Calculated properties

## C8H6N6NiZn (space group #15)
r2SCAN+rVV10 results
closest C–H contact distance: 1.09 Å
closest C–N contact distance: 1.16 Å
closest Ni–C contact distance: 1.82 Å
closest Zn–N contact distance: 1.93 Å

## Ba3GaAs3 (space group Pnma)
r2SCAN+rVV10 results
closest Ga–As contact distance: 2.52 Å
closest Ba–Ga contact distance: 3.25 Å
closest Ba–As contact distance: 3.28 Å

## AcHAt2 (space group #160)
r2SCAN+rVV10 results
closest Ac–H contact distance: 2.55 Å
closest Ac–At contact distance: 3.46 Å

## Pd8PtAl2 (space group #12)
r²SCAN results
closest Pd–Al contact distance: 2.69 Å
closest Pd–Pd contact distance: 2.70 Å
closest Pd–Pt contact distance: 2.70 Å

## CaYTi2O6 (space group #7)
r2SCAN+U results
closest Ti–O contact distance: 1.94 Å
closest Y–O contact distance: 2.25 Å
closest Ca–O contact distance: 2.30 Å

## NbPo2 (space group #160)
r2SCAN+rVV10 results
closest Nb–Po contact distance: 2.90 Å

## ordered Ga0.5Al0.5Br2 (space group #52)
r2SCAN+rVV10 results
closest Al–Br contact distance: 2.31 Å
closest Ga–Br contact distance: 3.11 Å

## Y2RuAg2 (space group I4/mmm)
r²SCAN results
closest Ag–Ag contact distance: 2.85 Å
closest Y–Ru contact distance: 2.97 Å

## CsZnAuS2 (space group #67)
r2SCAN+rVV10 results
closest Au–S contact distance: 2.33 Å
closest Zn–S contact distance: 2.37 Å
closest Cs–S contact distance: 3.56 Å

## CsHgBr2 (space group #121)
r2SCAN+rVV10 results
closest Hg–Hg contact distance: 2.64 Å
closest Hg–Br contact distance: 2.72 Å
closest Cs–Br contact distance: 3.56 Å

## La3Au4Ge4 (space group #71)
r²SCAN results
closest Ge–Ge contact distance: 2.50 Å
closest Au–Ge contact distance: 2.52 Å
closest La–Au contact distance: 3.28 Å
closest La–Ge contact distance: 3.30 Å

## Na2Ti3Cl8 (space group #12)
r2SCAN+U results
closest Ti–Cl contact distance: 2.56 Å
closest Na–Cl contact distance: 2.80 Å

## Rb2ThF6 (space group #189)
r²SCAN results
closest Th–F contact distance: 2.29 Å
closest Rb–F contact distance: 2.76 Å

## Ti7Bi3 (space group #12)
r²SCAN results
closest Ti–Bi contact distance: 2.87 Å
closest Ti–Ti contact distance: 2.87 Å

## MnSb4Se7 (space group #12)
r2SCAN+rVV10 results
closest Mn–Se contact distance: 2.58 Å
closest Sb–Se contact distance: 2.63 Å

## NaFeAs2O7 (space group C2)
r2SCAN+U results
closest As–O contact distance: 1.67 Å
closest Fe–O contact distance: 1.99 Å
closest Na–O contact distance: 2.23 Å

## Zr3Pd2Zn (space group #99)
r²SCAN results
closest Pd–Zn contact distance: 2.68 Å
closest Zr–Pd contact distance: 2.86 Å
closest Zr–Zn contact distance: 2.88 Å

## NbS2 (space group P63mc)
r2SCAN+rVV10 results
closest Nb–S contact distance: 2.48 Å

## Ce2RhIr (space group P21/m)
r²SCAN results
closest Ce–Rh contact distance: 2.79 Å
closest Ce–Ir contact distance: 2.80 Å

## MnRuSn4 (space group #97)
r²SCAN results
closest Mn–Ru contact distance: 2.72 Å
closest Ru–Sn contact distance: 2.84 Å

## Sr4N2AtBr (space group #166)
r2SCAN+rVV10 results
closest Sr–N contact distance: 2.64 Å
closest Sr–Br contact distance: 3.24 Å
closest Sr–At contact distance: 3.50 Å

## SrPb3 (space group #221)
r²SCAN results
closest Sr–Pb contact distance: 3.54 Å

## C17H17NO (space group P21)
r2SCAN+rVV10 results
closest H–N contact distance: 1.02 Å
closest C–H contact distance: 1.08 Å
closest C–O contact distance: 1.24 Å
closest C–C contact distance: 1.34 Å

## Sr5Al5Sb (space group #187)
r²SCAN results
closest Al–Al contact distance: 2.71 Å
closest Sr–Al contact distance: 3.32 Å
closest Sr–Sb contact distance: 3.36 Å

## Li2LaLuPd2Sn2 (space group #115)
r²SCAN results
closest Lu–Pd contact distance: 2.86 Å
closest Pd–Sn contact distance: 2.86 Å
closest Li–Lu contact distance: 2.89 Å
closest Li–Sn contact distance: 2.89 Å
closest Li–La contact distance: 3.01 Å

## NdRh3B (space group #221)
r²SCAN results
closest Rh–B contact distance: 2.11 Å
closest Nd–Rh contact distance: 2.99 Å

## SnSbP (space group #8)
r2SCAN+rVV10 results
closest P–P contact distance: 2.15 Å
closest Sb–P contact distance: 2.56 Å
closest Sn–P contact distance: 2.65 Å

## KBa2NpS5 (space group #71)
r2SCAN+rVV10 results
closest Np–S contact distance: 2.56 Å
closest Ba–S contact distance: 3.08 Å
closest K–S contact distance: 3.72 Å

## Nd2B8O15 (space group #13)
r²SCAN results
closest B–O contact distance: 1.41 Å
closest Nd–O contact distance: 2.31 Å

## UNi4Al (space group #216)
r²SCAN results
closest Ni–Ni contact distance: 2.39 Å
closest Ni–Al contact distance: 2.84 Å
closest U–Ni contact distance: 2.84 Å

## BaIrAgGa2 (space group #123)
r²SCAN results
closest Ir–Ga contact distance: 2.38 Å
closest Ir–Ag contact distance: 2.69 Å
closest Ba–Ag contact distance: 3.36 Å

## ordered Mg0.75Zn0.25Ga3 (space group #123)
r²SCAN results
closest Ga–Ga contact distance: 2.86 Å
closest Zn–Ga contact distance: 2.86 Å
closest Mg–Ga contact distance: 2.92 Å